Computed values

## Sr4Ca2V5MoO18 [P4/mmm]
DFT-r2SCAN results
unit cell volume (Z = 1): 341.7 Å³

## La(HCO2)3 [R3m]
r²SCAN+rVV10 results
conventional cell volume (hexagonal axes, 39 atoms): 409.9 Å³

## Ba2LuPO6 [Fm-3m]
rSCAN results
conventional cell volume: 507.2 Å³
number of atoms in the cell: 40

## orthorhombic LaSi$_2$Y [Amm2]
DFT (LDA) results
unit cell volume: 361.5 Å³
number of formula units Z: 4
volume per atom: 22.59 Å³

## monoclinic Ba$_2$Ga$_2$Mg$_3$ [C2/m]
DFT-r2SCAN results
unit cell volume: 422.5 Å³
number of formula units Z: 2

## barytocalcite BaC$_2$CaO$_6$
DFT-PBEsol results
unit cell volume: 262.7 Å³
number of formula units Z: 2

## AuGeAs2 [C2/m]
DFT-r2SCAN results
volume of the conventional unit cell (Z = 2): 161.5 Å³

## monoclinic C$_5$Nb$_2$TaV$_2$ [C2/m]
r²SCAN+rVV10 results
volume of the unit cell (Z = 2): 207.4 Å³
volume per atom: 10.37 Å³

## orthorhombic Pd$_7$Rh$_2$ [Fmmm]
DFT-PBEsol results
unit cell volume (36 atoms): 516.7 Å³

## Na2ScCl5 [P4/mmm]
r²SCAN+D3(BJ)-ATM+SOC results
cell volume: 230.2 Å³
number of formula units Z: 1

## stannite CdCu$_2$SiTe$_4$ [I$\bar{4}$2m]
DFT-PBEsol results
unit cell volume (16 atoms): 436.3 Å³

## trigonal O$_2$Pu$_2$S [P$\bar{3}$m1]
optPBE-vdW results
unit cell volume (5 atoms): 87.19 Å³

## monoclinic C$_2$CaN$_2$S$_2$ [C2/c]
DFT-HSE06 results
volume of the conventional unit cell (Z = 4): 497.0 Å³
volume per atom: 17.75 Å³

## orthorhombic Br$_3$Cs$_3$CuFr [Amm2]
DFT-r2SCAN results
volume of the conventional unit cell (Z = 2): 799.2 Å³
volume per atom: 49.95 Å³

## triclinic RbSSnTe$_2$ [P$\bar{1}$]
DFT-PBEsol results
unit-cell volume (Z = 2): 346.6 Å³

## MnNiPt [Pmma]
DFT-PBE results
unit cell volume (Z = 4): 160.4 Å³

## monoclinic Li$_2$Mn$_3$O$_{10}$Si$_3$ [C2/c]
DFT-HSE06 results
cell volume (Z = 4): 808.6 Å³

## tetragonal SeTeZn$_2$ [I$\bar{4}$2d]
DFT-PBEsol results
conventional cell volume: 400.8 Å³
number of formula units Z: 4
volume per atom: 25.05 Å³

## orthorhombic NSiZr$_3$ [Cmcm]
DFT-r2SCAN results
unit cell volume: 332.2 Å³
number of atoms in the cell: 20

## gamma-Nb4N3 [I4/mmm]
SG4 results
volume of the conventional unit cell: 162.5 Å³
number of formula units Z: 2

## monoclinic As$_4$K$_5$ [C2/m]
DFT-PBEsol results
unit-cell volume: 567.0 Å³
number of atoms in the cell: 18

## tetragonal Rh$_6$TaW [P4/mmm]
DFT-PBEsol results
volume of the unit cell: 112.6 Å³
number of atoms in the cell: 8

## tetragonal Si$_2$VZr$_2$ [P4/mbm]
DFT-r2SCAN results
volume of the unit cell: 169.4 Å³
number of atoms in the cell: 10

## Ir2InB [P-62m]
DFT-r2SCAN results
conventional cell volume: 360.5 Å³
number of formula units Z: 6

## trigonal HfS$_4$Sn [P3m1]
PBE+D3(BJ) results
unit cell volume: 133.4 Å³
number of atoms in the cell: 6

## tetragonal EuLaPo$_2$ [P4/mmm]
HSEsol results
volume of the unit cell: 142.8 Å³
number of formula units Z: 1

## orthorhombic LuMgScSe$_4$ [Imma]
DFT-r2SCAN results
volume of the conventional unit cell (Z = 4): 724.4 Å³

## orthorhombic Co$_2$NiSi$_3$Ti$_3$ [Amm2]
SevenNet-0 (machine-learned potential) results
volume of the conventional unit cell: 234.5 Å³
number of formula units Z: 2

## beta′-Mg$_7$Y
DFT-PBE results
volume of the conventional unit cell (32 atoms): 770.6 Å³

## tetragonal Ir$_2$PdZr [P4/mmm]
DFT-r2SCAN results
unit cell volume (Z = 1): 62.60 Å³

## Na2PtH6 [Fm-3m]
DFT-HSE06 results
unit cell volume (36 atoms): 391.0 Å³

## monoclinic Ag$_2$CuO$_6$Pd$_3$ [P2/m]
SevenNet-0 (machine-learned potential) results
unit cell volume: 161.8 Å³
number of formula units Z: 1